Simulation summary

crystal, space group, case, theory, remark, WF [eV]
Ni2MnGa intermetallic, "I4/mmm, #139", "(100) slab, film 3.7 angstroms in thickness", WC, -, 4.2
Ni7Si8 (nickel silicide), "P2/m, #10", "(001) slab, terminated by Si over Ni, Ni, Si, Si and 2 Ni", r²SCAN, -, 4.7
HfTi4N4 (hafnium titanium nitride), "I4/m, #87", "(101) slab, terminated by Ti over N and Ti", r²SCAN, -, 3.3
Ru4Zn2Si3 (ruthenium zinc silicide), "I4/mmm, #139", (001) slab, r²SCAN, -, 4.0
PdVS2, P-6m2, "(10-10) surface, ending in V over PdS2", r²SCAN, -, 3.9
NiSi64 (nickel silicide), "P-43m, #215", "(110) slab, terminated by 16 Si over 16 Si and 16 Si", r²SCAN, -, 5.2
LaIr2SnSb (lanthanum iridium tin antimonide), "P4/nmm, #129", "(100) slab, film 8.8 angstroms in thickness", r²SCAN, -, 4.0
Ca2AuGa7, P4mm, "(001) surface, ending in Ca over Ga", r²SCAN, -, 2.7
InGaSeTe, -, "Mg substituting for In in a sheet, 1 in 9", GGA-PBEsol, doubtful, 5.0
Co3CuN (cobalt copper nitride), "Pm-3m, #221", (111) slab, r²SCAN, -, 5.3
Th2TcAl3, P63/mmc, (11-22) surface, r²SCAN, -, 3.6
CaYPt4Si4 (calcium yttrium platinum silicide), "P4mm, #99", "(100) slab, terminated by CaPt2Si2 over YPt2Si2", r²SCAN, -, 4.1
La2InGe, Amm2, "(110) surface, 9.4 Å film", r²SCAN+SOC, -, 3.3
Y3CuAl3, C2/m, "(001) surface, ending in Al over Y", r²SCAN, -, 3.5
In3SbSe2(211) surface, "I4/mmm, #139", -, r²SCAN+rVV10, -, 4.4
Sn3Se4 (tin selenide), "C2/m, #12", "(001) slab, terminated by Sn over Se", r²SCAN+rVV10, -, 4.3
Ta4NbGe3 (tantalum niobium germanide), "I4/mcm, #140", (101) slab, r²SCAN, -, 4.2
Ir3InAl2, P4/mmm, "(110) surface, 10.5 Å film", GGA-PBEsol, -, 5.0
ScGe3 (scandium germanide), "Cmcm, #63", (021) slab, r²SCAN+rVV10, -, 4.8
NaHgBi intermetallic, "Pnma, #62", (112) slab, r²SCAN+rVV10, -, 3.9
Hf6CN2(10-10) surface, "P-31m, #162", terminated by Hf2N over Hf2C, r²SCAN, -, 3.2
iridium trioxide(10-11) surface, "R-3c, #167", -, r²SCAN, -, 6.8
Ti3Co2Cu2Sb4 (titanium cobalt copper antimonide), "P-4m2, #115", "(110) slab, without spin polarization", r²SCAN, -, 4.0
Hf5N2 (hafnium nitride), "C2/c, #15", "(100) slab, terminated by a half layer of Hf over Hf and N", r²SCAN, -, 3.9